DFT results

DFT-r2SCAN run on Au1 Eu2 Ge3 [Fmmm, no. 69] finished: 4s-projected electron count per Ge site in the occupied bands = 1.3, barycentre of the filled part of the Ge 4s band referenced to the Fermi energy = -9.13 eV, 4p-projected electron count per Ge site in the occupied bands = 2.9, barycentre of the filled part of the Ge 4p band referenced to the Fermi energy = -3.19 eV
r2SCAN+rVV10 run on C20H26CoF8N4O10 [P-1, no. 2] finished: electron effective mass for density of states calculations = 14 m0, electron effective density of states (Nc) at 300 K = 1.4e+21 cm⁻³, ΔE to next CB (same spin) = 0.91 eV, separation between E_c↑ and E_c↓ = 0.92 eV, hole density-of-states effective mass = 12 m0, hole effective density of states (Nv) at 300 K = 1e+21 cm⁻³
r2SCAN+rVV10 run on amorphous Zr48Ta29Al18Si5 oxide (remark: a learned potential made the glass; this method failed its lab check; its conductivities tend to be low) finished: k_AF (T = 100 K) = 0.408 W m⁻¹ K⁻¹, k_AF (T = 150 K) = 0.577 W m⁻¹ K⁻¹, k_AF (T = 200 K) = 0.702 W m⁻¹ K⁻¹, k_AF (T = 250 K) = 0.793 W m⁻¹ K⁻¹, k_AF (T = 400 K) = 0.943 W m⁻¹ K⁻¹, k_AF (T = 500 K) = 0.992 W m⁻¹ K⁻¹
r2SCAN+SOC run on Cr1 Ge1 Mn2 N1 [P-4m2, no. 115] finished: anisotropy constant K = -0.21 MJ/m³, magnetocrystalline anisotropy energy = -0.028 meV per magnetic atom
r2SCAN+rVV10 run on hexagonal antiperovskite Ba3SbN [P63/mmc, no. 194], at a temperature of 300 K finished: v_median of heat carriers along the axis of smallest κ = 1.2 km/s, median heat-carrier lifetime in the least thermally conductive direction = 6.8 ps
DFT-r2SCAN run on ordered Ga0.75Al0.25N [P63mc, no. 186] finished: enthalpy of formation = -0.90 eV/atom
DFT-r2SCAN run on CmSiO4 [I41/amd, no. 141] finished: shortest Si–O bond length = 1.63 Å, Cm–O nearest-neighbor distance = 2.31 Å
DFT-r2SCAN run on Mg3 Pb4 S3 Se4 [Cm, no. 8], Sb(Se) (site 4 of 4), sublattice concentration 1/12 (remark: doubtful: the moment doesn't fit the electron count, so bands are partly filled on this k-mesh) finished: cell spin magnetic moment = 0.556 Bohr magnetons, largest local magnetic moment (spin contribution) = 0.132 Bohr magnetons